Calculated properties

We ran r2SCAN on HfTi2N3 (hafnium titanium nitride) (Immm) and found that its formation enthalpy is -1.90 eV per atom.

We ran PBEsol on Pb3HgSSe3 (Pm) and found that its formation enthalpy is -0.32 eV per atom.